compound, space group, functional, ferroelectric switching barrier (upper bound) [meV atom⁻¹], polar well depth ΔE per atom (upper bound) [meV atom⁻¹], intrinsic coercive field Ec (upper bound) [MV/cm], energy of the nonpolar reference structure relative to the polar phase [meV atom⁻¹]
aluminum oxychloride, Pca2_1, r2SCAN+rVV10, 126, 56.3, 60.7, 110